Computed values

wurtzite gallium nitride, magnesium-fluorine pair (Mg_Ga–F_N) | DFT-HSE06 | metastable transition level above valence band (0/-1) 2.83 eV | metastable transition level below conduction band (0/-1) 0.36 eV
hexagonal lanthanum oxide, nitrogen replacing oxygen (N_O) | PBE0 (remark: N_O(+4) may not be converged; N_O(+3) may not be converged) | metastable transition level above valence band (+4/+3) 2.10 eV
2H-aluminum nitride, vacancy-boron pair (V_N–B_Al) | DFT-HSE06 (remark: B_Al–v_N can rearrange into a lower defect) | metastable transition level above valence band (-1/-2) 5.59 eV | metastable transition level below conduction band (-1/-2) 0.01 eV
bixbyite indium oxide, sulfur replacing oxygen (S_O) | DFT-HSE06 (remark: the host may rearrange around S_O(+4); S_O(+4) may not be converged) | metastable transition level above valence band (+4/+3) 1.69 eV | metastable transition level below conduction band (+4/+3) 0.91 eV
β-gallium oxide, germanium-carbon pair (Ge_Ga–C_O) | DFT-HSE06 | metastable transition level above valence band (+4/+3) 1.46 eV | metastable transition level below conduction band (+4/+3) 2.72 eV | metastable transition level above valence band (+3/+2) 2.22 eV | metastable transition level below conduction band (+3/+2) 1.96 eV | metastable transition level above valence band (+2/+1) 1.31 eV | metastable transition level below conduction band (+2/+1) 2.87 eV
BN (F-43m), O on N's site next to a vacancy of N | DFT-r2SCAN (remark: O_N–v_N can rearrange into a lower defect) | metastable transition level above valence band (+2/+1) 2.56 eV | metastable transition level above valence band (+1/0) 2.40 eV
m-hafnium oxide, strontium replacing hafnium (Sr_Hf) | DFT-r2SCAN | metastable transition level above valence band (-1/-2) 0.44 eV
monoclinic IGZO (InGaZnO4) (P2/m), vacancy-magnesium pair (V_Zn–Mg_Zn), an ordered alloy | DFT-HSE06 (remark: the host may rearrange around Mg_Zn–v_Zn(0)) | metastable transition level above valence band (0/-1) 1.23 eV | metastable transition level below conduction band (0/-1) 1.75 eV